First-principles data

Task: estimate the HSE06 result for AgAuF4 [I4/mcm].
Answer: unit cell volume (Z = 4) 379.7 Å³

Q: What does r2SCAN give for TiGeSi [Cmcm]?
A: The cell volume V is 181.7 Å³ and the number of formula units Z is 4.

Q: What does HSE06 give for SrPb₂Te₃ [P3̄m1]?
A: The cell volume is 214.3 Å³ and the number of atoms in the cell is 6.

Q: What does PBEsol give for palladium monoselenide [Fm3̄m]?
A: The volume of the unit cell (Z = 4) is 140.5 Å³ and the volume per atom is 17.57 Å³.

Q: What does r2SCAN+rVV10 give for Mn₂CrI₄Br₃ [R3̄m]?
A: The cell volume (hexagonal axes) is 1941 Å³ and the number of atoms in the cell is 60.

Task: estimate the HSE06 result for BaB2GeO6 [R-3].
Answer: cell volume (hexagonal axes) 351.6 Å³ and number of formula units Z 3

Task: estimate the PBE+D3(BJ) result for TaMoAs₂Cl₂ [Cm].
Answer: volume of the conventional unit cell (Z = 2) 222.0 Å³

Q: What does r2SCAN+rVV10 give for La₁₂Ga₃N₄ [Im3̄m]?
A: The cell volume (38 atoms) is 1033 Å³.

Q: What does vdW-DF3-opt2 give for BaAsF [Cmcm]?
A: The conventional cell volume (Z = 4) is 287.9 Å³.

Q: What does MS2 give for Cu3Au-type Pt₃Zn?
A: The unit cell volume is 57.70 Å³, the number of formula units Z is 1 and the volume per atom is 14.43 Å³.

Task: estimate the EAM (force field) result for FeCo₄ [C2/m].
Answer: unit-cell volume 112.1 Å³ and number of formula units Z 2

Task: estimate the PBE result for AgAuF₈ [C2/m].
Answer: volume of the unit cell (Z = 2) 322.0 Å³ and volume per atom 16.10 Å³

Task: estimate the r2SCAN result for Mg₅RhPd₅Pb [P4/mmm].
Answer: volume of the unit cell (24 atoms) 390.2 Å³

Q: What does MACE-MPA-0+D3(BJ) (machine-learned potential) give for MgScGaO₄ [R3m]?
A: The unit cell volume (hexagonal axes) is 238.8 Å³ and the number of formula units Z is 3.

Q: What does PBE give for Na₂H₂SbCl [Pm]?
A: The cell volume (Z = 1) is 139.9 Å³.

Task: estimate the PET-OMat-S (machine-learned potential) result for B2 CeMg.
Answer: unit cell volume (Z = 1) 55.97 Å³